## orthorhombic BeSnN2 (Pna21, #33)
r²SCAN results
highest LO frequency of the IR-active modes: 831 1/cm

## cubic double perovskite Sr2AlNbO6, +3% uniaxial strain along [111]
HSE06+BSE results
ground-state direct-exciton binding energy: 0.707 eV
BSE refractive index at 589 nm: 2.200

## K2CdSiTe4 (I-42m)
LDA results
hole effective mass (harmonic mean over directions): 0.966 m0

## orthorhombic Ba4AuSe3 (Pmmm, #47)
r2SCAN+rVV10 results
worst-axis resistivity scaling figure of merit ρ_0 × λ: 64.1 ×10⁻¹⁶ Ω m²
spin polarization of the current: 32 %

## monoclinic ZnWO4
revPBE results
remark: from a calculation that gave no moduli
C11: 178 GPa
C12: 39.5 GPa
C13: 95.8 GPa
C33: 254 GPa
C44: 38.4 GPa
C66: -0.8 GPa

## (101)-oriented tetragonal ordered CdTe0.2Se0.8 surface (I-4m2, #119)
r²SCAN results
surface energy γ: 0.40 J/m^2

## 1T-ZrTe2 (P-3m1)
r2SCAN+rVV10 results
average frequency weighted by the Zr partial VDOS: 129 1/cm
average frequency weighted by the Te partial VDOS: 106 1/cm

## monoclinic K2PaSe3 (C2/m, #12), at 600 K
r2SCAN+rVV10 results
heat-carrier mean free path (median): 11 nm
median group speed of heat-conducting phonon modes: 1.7 km/s
τ_median of heat-conducting phonons: 6.2 ps

## (10-1)-oriented monoclinic PSe surface (P21/c, #14), top layer Se, then P
r2SCAN+rVV10 results
change in distance of the outermost Se atoms from the slab midplane on relaxation: 0.10 Å

## tetragonal NaAlSiO4 (I-4, #82)
SevenNet-l3i5 (machine-learned potential) results
B_0: 56 GPa
measured: NaAlSiO4 (calcium ferrite type, Pnma): bulk modulus 220 GPa

## monoclinic TlIn3S5 (C2/m, #12), hole-type charge carriers
HSE06+SOC results
Seebeck coefficient S at T = 300 K and doping concentration 1e+18 cm⁻³: 612 uV/K
Seebeck coefficient S at T = 300 K and doping concentration 1e+19 cm⁻³: 414 uV/K
Seebeck coefficient S at T = 300 K and doping concentration 1e+20 cm⁻³: 214 uV/K
Seebeck coefficient S at T = 300 K and doping concentration 1e+21 cm⁻³: 36 uV/K

## tetragonal ordered TiPdCuGa0.5Al0.25In0.25 (I-42m, #121), on the lattice of Zr4Pd4Cu4Ga2AlIn
r²SCAN results
mean nearest-neighbor separation: 2.689 Å
d_avg (Ti site to first-shell neighbours): 2.874 Å

## CuInZrS3 (Cmcm), electrons
r2SCAN+SOC results
remark: The undoped crystal's own electrons and holes change the coefficient by 10 μV/K or more up to 10¹⁸ per cm³ at 600 K and up to 10¹⁹ at 900 K, and the second set's often at heavier doping and lower temperature too. Those values hang on the gap, and on giving electrons and holes the same relaxation time. r2SCAN usually makes a gap too narrow. HSE06 gives these bands a gap of 1.14 eV
Seebeck coefficient S at T = 900 K and doping concentration 1e+18 cm⁻³: -75 uV/K
Seebeck coefficient S at T = 900 K and doping concentration 1e+19 cm⁻³: -431 uV/K
Seebeck coefficient S at T = 900 K and doping concentration 1e+20 cm⁻³: -319 uV/K
Seebeck coefficient S at T = 900 K and doping concentration 1e+21 cm⁻³: -133 uV/K

## La(0001) [P63/mmc]/MgBr2(0001) [P-3m1] stack
r2SCAN+rVV10 results
remark: this method failed a lab check: work of separation
work of separation W_sep: 0.26 J/m^2

## monoclinic NiBi2 (C2/m, #12), +1.6% uniaxial strain along [001]
GGA-PBEsol results
lowest ω_opt(Γ) (< 0 if imaginary): 53.97 1/cm

## monoclinic La2Mg3Zn2 (C2/m, #12)
r²SCAN results
shear elastic modulus: 18.5 GPa
Young's modulus of elasticity: 48.6 GPa
ν: 0.32
density ρ: 4.50 g/cm3
bulk modulus B: 43.8 GPa
universal anisotropy index A^U: 3.2

## monoclinic RhAs2 (P21/c, #14)
r²SCAN results
directionally averaged high-frequency permittivity: 24.72

## monoclinic BaHfSe3 (C2/c, #15)
r2SCAN+rVV10 results
remark: elastically unstable
second-order elastic constant C46: -2.9 GPa

## trigonal Mn2Ni5Co (P3m1, #156)
MEAM (force field) results
mean atomic volume: 11.3 Å^3/atom

## tetragonal La2Cu3AuSn4 (P-4m2, #115)
r²SCAN results
bare plasma frequency ω_pl: 4.06 eV
rms electron group velocity at E_F: 6.04 ×10⁵ m/s
product of resistivity and mean free path: 19.2 ×10⁻¹⁶ Ω m²
smallest principal plasma frequency: 3.60 eV
plasma frequency along the direction where it is highest: 4.27 eV
ρλ product along the best axis: 17.3 ×10⁻¹⁶ Ω m²

## tetragonal Cr3MnGa2 (P4mm, #99)
r²SCAN results
lowest ω_opt(Γ) (< 0 if imaginary): 137.5 1/cm

## Sc2Pd (Pnma)
r²SCAN results
closest Sc–Pd contact distance: 2.67 Å

## tetragonal TiRhGa5 (P4/mmm, #123)
r²SCAN results
ε′(633 nm): 7.2
absorptive part ε_2 of the complex permittivity for 633 nm light: 20

## Pt6GaSi (I-42m)
r²SCAN results
ε′(633 nm): 5.5
absorptive part ε_2 of the complex permittivity for 633 nm light: 28